{"compound": "monoclinic Ag2 Ga1 Rb3 S4", "space_group": "No. 14", "method": "r²SCAN+rVV10, from the elastic constants", "v_L (polycrystal) [km s⁻¹]": 3.01, "v_t (polycrystal) [km s⁻¹]": 1.51, "Debye characteristic temperature from elastic data [K]": 160}